Simulation summary

r2SCAN0 gives K3Na3(BO3)2 in R-3c, #167 a total magnetic moment of 0.00 μB per formula unit.
OFR2 predicts that V3Zn in Pm-3n, #223 has a net moment of 0.00 μB/formula unit.
DFT-PBE predicts that LiIr in P-6m2 has a net moment of 0.00 μB/formula unit.
DFT-r2SCAN predicts that HoAgSiO4 in Pnma, #62 (remark: 4f moments left out) has a total spin moment per formula unit of 0.00 μB.
r2SCAN+rVV10 gives Al(NO3)(SeO3)·6H2O in R3, #146 a magnetic moment per formula unit of 0.00 μB.
DFT-r2SCAN predicts that Co4V2O9 in P-3c1 has a total magnetic moment of 0.00 μB per formula unit.
r2SCAN+U predicts that La2NiCrO6 in P-1, #2 has a magnetic moment per formula unit of 4.0 μB.
DFT-PBE gives K7AsTe2 in C2/m, #12 a net moment of 0.00 μB/formula unit.
DFT-PBE gives Ni3O4 in Fd-3m a total magnetic moment per formula unit of 0.00 μB.
DFT-r2SCAN predicts that LiIn3 in I4/mmm, #139 has a magnetic moment per formula unit of 0.00 μB.
DFT-r2SCAN predicts that Cs2SrO2 in Ibam, #72 has a total magnetic moment of 0.00 μB/formula unit.
DFT-r2SCAN gives Fe12CoNi3 in Pm-3m, #221 (remark: another spin order may be lower) a total spin moment of 37.91 μB/formula unit.
DFT-r2SCAN predicts that holmium pyrogermanate in C2/m, #12 (remark: 4f moments left out) has a magnetic moment of 0.00 μB/formula unit.
DFT-r2SCAN predicts that Mn3Pd12Ag in P4/mmm has a total magnetic moment of 0.00 μB/formula unit.
DFT-r2SCAN predicts that LiCaFeAs2 in P2/m, #10 has a total spin moment of 0.00 μB per formula unit.
DFT-r2SCAN gives GaRuO3 in C2/m (remark: the magnetic order is undecided) a net magnetic moment of 0.00 μB per formula unit.